Simulation summary

1. CsLiTlCl$_{3}$ (space group P2$_{1}$/m): r²SCAN+rVV10 electric field gradient (EFG) V$_{zz}$ at cesium nuclei -5.38 ×10²¹ V/m², EFG asymmetry (Cs) 0.24, magnitude of e²qQ/h at the Cs site 0.446 MHz, frequency of the uppermost Cs NQR line 0.095 MHz, electric field gradient (EFG) V$_{zz}$ at lithium nuclei 0.075 ×10²¹ V/m², EFG asymmetry (Li) 0.75
2. TlMnIO$_{6}$ (space group P312): r2SCAN meta-GGA electric field gradient (EFG) V$_{zz}$ at iodine nuclei 3.30 ×10²¹ V/m², EFG asymmetry (I) 0.05, magnitude of e²qQ/h at the I site 54.9 MHz, frequency of the uppermost I NQR line 16.5 MHz, electric field gradient (EFG) V$_{zz}$ at oxygen nuclei 12.1 ×10²¹ V/m², EFG asymmetry (O) 0.78